Tl₂Sr₂NpO₆ (space group No. 12)
functional: r²SCAN
convex hull distance ΔE_hull: 85 meV/atom
atomisation energy per atom: 5.14 eV/atom
density: 7.08 g/cc
DFT+SOC formation energy: -2.482 eV/atom

KAlMo₂O₈ (space group No. 164)
functional: r²SCAN
convex hull distance ΔE_hull: 0.0 meV/atom
atomisation energy per atom: 5.64 eV/atom
density: 3.42 g/cc
experimental value: density 3.42 g/cm³ (directly measured density)

half-Heusler ScNiBi (space group No. 216)
functional: r²SCAN
convex hull distance ΔE_hull: 0.0 meV/atom
atomisation energy per atom: 4.36 eV/atom
density: 8.67 g/cc
DFT+SOC formation energy: -0.660 eV/atom

KGaAl₂Br₈ (space group No. 148)
functional: r2SCAN+rVV10
convex hull distance ΔE_hull: 23 meV/atom
atomisation energy per atom: 3.22 eV/atom
density: 3.44 g/cc